{"formula": "Im-3 IrP3(100) on P-43m Cu3TaS4(100)", "xc": "r2SCAN+rVV10", "shortest interfacial contact distance [angstrom]": 2.31}
{"formula": "orthorhombic silver nitrate", "case": "p-type carriers", "xc": "HSE06 + SOC", "peak τ-scaled power factor σS²/τ at 300 K [×10¹⁰ W/(m K² s)]": 5.3, "peak τ-scaled power factor σS²/τ at 600 K [×10¹⁰ W/(m K² s)]": 7.7}
{"formula": "YScSbTe", "sg": "R3m", "xc": "r2SCAN+rVV10", "hyperbolic bandwidth [eV]": 0.09, "average interband dielectric loss factor ε″ over the 800–2500 nm band": 12}
{"formula": "Cs2O2", "sg": "Immm", "case": "Cl on O's site", "xc": "r2SCAN+rVV10 with HSE06 band edges", "E_ZPL (electron capture, initial charge 0) [eV]": 1.93, "lattice reorganization energy λ (e⁻ capture, initial q = 0) [eV]": 0.92, "average phonon energy ⟨ħω⟩ for electron trapping at a defect of charge 0 [meV]": 27, "lower bound on the Huang–Rhys factor S for electron capture in charge state 0": 33.6, "classical barrier height E_b for radiationless electron capture at defect charge 0 [eV]": 0.27, "luminescence peak if a centre of charge 0 captures an electron radiatively [eV]": 1.00}
{"formula": "K2Zn(H2P2O7)2·2H2O", "sg": "P-1", "xc": "r2SCAN", "elastic stiffness constant C45 [GPa]": 0.2, "elastic stiffness constant C46 [GPa]": 0.4, "elastic stiffness constant C56 [GPa]": 1.5}
{"formula": "C6H10S2", "sg": "P21/c", "xc": "r2SCAN+rVV10", "enthalpy of formation [eV atom⁻¹]": -0.02}
{"formula": "RbPuSn2Br8", "sg": "P-1", "xc": "r2SCAN+rVV10", "atomic volume [Å³/atom]": 35.2}
{"formula": "AgCuF3", "sg": "P21/c", "xc": "HSE06", "max abs(m) in Cu atomic spheres [μB]": 0.81}
{"formula": "MnAsSe4", "sg": "C2/m", "case": "temperature: 300 K", "xc": "r2SCAN+rVV10", "remark": "metallic, and in good metals electrons carry most of the heat; the lattice part leaves out scattering by electrons, so may be too high", "phononic part of the thermal conductivity [W/mK]": 9.6, "phonon thermal conductivity of the isotopically pure crystal [W/mK]": 9.8, "κ_ph with boundary scattering for 100 nm grains [W/mK]": 6.2, "lattice thermal diffusivity α_L [mm²/s]": 5.4, "volumetric specific heat at constant volume [MJ/(m³ K)]": 1.77, "anharmonic linewidth/frequency (heat-capacity-weighted, %)": 0.89}
{"formula": "HgGa4As4Se", "sg": "R3m", "case": "Tm on Hg's site", "xc": "HSE06", "remark": "4f levels left out", "ε(+/0) − E_v [eV]": 0.98, "E_c − ε(+/0) [eV]": 0.00}
{"formula": "CdHgTe2", "case": "Ga substituting for Hg in a sheet, 1 in 8", "xc": "r2SCAN", "remark": "doubtful", "work function [eV]": 4.45}
{"formula": "γ-TiCu", "sg": "P4/nmm", "xc": "r2SCAN", "Drude plasma energy [eV]": 4.3, "Fermi velocity v_F (rms) [×10⁶ m/s]": 0.41, "total DOS at the Fermi level (both spins) [per eV per atom]": 0.60, "λ": 0.31, "transport electron-phonon coupling constant": 0.32, "λ_tr-weighted median phonon energy [meV]": 22}
{"formula": "F-43m ZnS(110) grown on F-43m CdTe(110)", "xc": "r2SCAN+rVV10 with HSE06 band edges", "valence band offset E_v(ZnS) − E_v(CdTe) [eV]": -0.995, "conduction band offset E_c(ZnS) − E_c(CdTe) [eV]": 1.12}
{"formula": "Li-exchanged natrolite (Li2Al2Si3O10·2H2O)", "xc": "r2SCAN", "remark": "without LO-TO splitting", "highest optical phonon frequency at Γ [cm⁻¹]": 3737}
{"formula": "Na2BaCaCl6", "sg": "R3", "xc": "r2SCAN+rVV10", "in-plane (ab) electron effective mass [m_e]": 0.48, "m_e* along c [m_e]": 0.46}
{"formula": "TiPdSi", "sg": "Pnma", "case": "In substituting for Pd, 1 in 16", "xc": "HSE06", "theoretical energy gap between occupied and unoccupied states [eV]": 0.000}